{"compound": "Hf3ZrO8", "space_group": "P1", "method": "MACE-MPA-0 (machine-learned potential)", "unit-cell volume (12 atoms) [Å³]": 142.8, "volume per atom [Å³]": 11.90}
{"compound": "tetragonal Pb2O (lead suboxide)", "space_group": "P4_2/mnm", "method": "rev-vdW-DF2", "volume of the unit cell (Z = 2) [Å³]": 139.2}
{"compound": "monoclinic AuBiO2", "space_group": "C2/m", "method": "r2SCAN meta-GGA", "cell volume V [Å³]": 290.2, "number of atoms in the cell": 16}
{"compound": "tetragonal RhTi3Zn2", "space_group": "P4mm", "method": "DFT (PBEsol)", "cell volume [Å³]": 89.38, "number of formula units Z": 1}
{"compound": "cubic Hf3MoN", "space_group": "Pm-3m", "method": "SevenNet-0 (machine-learned potential)", "unit cell volume [Å³]": 86.68, "number of atoms in the cell": 5}
{"compound": "monoclinic CdKLiO2", "space_group": "C2/m", "method": "r2SCAN meta-GGA", "unit-cell volume [Å³]": 292.4, "number of formula units Z": 4}
{"compound": "hexagonal MgMn2Te3", "space_group": "P6_3/mcm", "method": "r2SCAN+rVV10", "cell volume [Å³]": 297.6, "number of atoms in the cell": 12}
{"compound": "Ti6As", "space_group": "P-31m", "method": "PET-OMAD-S (machine-learned potential)", "cell volume [Å³]": 125.5, "number of formula units Z": 1}
{"compound": "La2Li3AlPb4", "space_group": "P-4m2", "method": "PET-OMat-S (machine-learned potential)", "volume of the unit cell (10 atoms) [Å³]": 249.1}
{"compound": "tetragonal AsLaPt5", "space_group": "P4/mmm", "method": "PET-OMat-S (machine-learned potential)", "volume of the conventional unit cell [Å³]": 127.9, "number of formula units Z": 1}
{"compound": "orthorhombic Al2MoO6", "space_group": "Pbcn", "method": "r2SCAN meta-GGA", "volume of the unit cell (Z = 4) [Å³]": 348.5}
{"compound": "tetragonal CoCu2Sc3", "space_group": "P4/mmm", "method": "r2SCAN meta-GGA", "unit-cell volume (Z = 1) [Å³]": 99.06, "volume per atom [Å³]": 16.51}
{"compound": "Ba3Zn2O5", "space_group": "Immm", "method": "CHGNet 0.3.0 (machine-learned potential)", "volume of the unit cell [Å³]": 348.0, "number of atoms in the cell": 20}
{"compound": "CaMg3In2", "space_group": "C2/m", "method": "r2SCAN meta-GGA", "unit cell volume [Å³]": 603.1, "number of atoms in the cell": 24, "volume per atom [Å³]": 25.13}
{"compound": "orthorhombic Mo3Ti", "space_group": "Cmmm", "method": "AM05", "conventional cell volume (8 atoms) [Å³]": 122.5, "volume per atom [Å³]": 15.31}
{"compound": "cubic MgNZr3", "space_group": "Pm-3m", "method": "r2SCAN meta-GGA", "volume of the unit cell [Å³]": 92.25, "number of atoms in the cell": 5, "volume per atom [Å³]": 18.45}
{"compound": "TaCu", "space_group": "R-3m", "method": "ADP (force field)", "remark": "doubtful: it relaxed to a cell whose proportions differ from the given one's by over 8%", "cell volume V (hexagonal axes, Z = 3) [Å³]": 96.20, "volume per atom [Å³]": 16.03}
{"compound": "monoclinic NbS7Se3Sn3Ta", "space_group": "Cm", "method": "r2SCAN+D3(BJ)", "volume of the unit cell [Å³]": 710.2, "number of atoms in the cell": 30}
{"compound": "MnNi6Ga", "space_group": "P-6m2", "method": "r2SCAN meta-GGA", "cell volume V [Å³]": 89.39, "number of formula units Z": 1}
{"compound": "In4AlN2As3", "space_group": "R3m", "method": "r2SCAN+rVV10", "unit-cell volume (hexagonal axes, 30 atoms) [Å³]": 643.7}
{"compound": "cubic Fe (iron)", "space_group": "Fm-3m", "method": "SCAN", "conventional cell volume (4 atoms) [Å³]": 39.35}
{"compound": "VPtNi", "space_group": "P-6m2", "method": "vdW-DF", "conventional cell volume [Å³]": 41.28, "number of formula units Z": 1}
{"compound": "rhombohedral In4LiPd3", "space_group": "R-3m", "method": "r2SCAN meta-GGA", "unit cell volume (hexagonal axes, Z = 3) [Å³]": 421.7}
{"compound": "tetragonal AuPb4Rh", "space_group": "I422", "method": "DFT (PBE)", "cell volume V [Å³]": 297.1, "number of formula units Z": 2}
{"compound": "orthorhombic Al6GdMg4Zn2", "space_group": "Immm", "method": "PBE+U", "unit cell volume (Z = 2) [Å³]": 515.3}
{"compound": "Dion–Jacobson layered perovskite Ba2CsO10Ta3", "method": "r2SCAN meta-GGA", "cell volume [Å³]": 249.8, "number of formula units Z": 1}
{"compound": "MoAs", "space_group": "P63/mmc", "method": "DFT (PBEsol)", "unit cell volume (Z = 4) [Å³]": 126.4, "volume per atom [Å³]": 15.80}
{"compound": "monoclinic C5Hf2Ta3", "space_group": "C2/m", "method": "r2SCAN meta-GGA", "cell volume V [Å³]": 231.8, "number of atoms in the cell": 20, "volume per atom [Å³]": 11.59}
{"compound": "trirutile-type Bi2MgO6", "method": "DFT-LDA", "volume of the conventional unit cell [Å³]": 228.4, "number of formula units Z": 2}
{"compound": "Sc2ZrTe4", "space_group": "C2/m", "method": "r2SCAN+rVV10", "cell volume (Z = 2) [Å³]": 394.5, "volume per atom [Å³]": 28.18}
{"compound": "monoclinic Hf2Se4Te2Ti", "space_group": "C2/m", "method": "vdW-DF3-opt2", "conventional cell volume (18 atoms) [Å³]": 461.3, "volume per atom [Å³]": 25.63}
{"compound": "monoclinic Rb2W2O7 (rubidium ditungstate)", "space_group": "P2_1/c", "method": "r2SCANh", "unit cell volume (Z = 2) [Å³]": 338.8}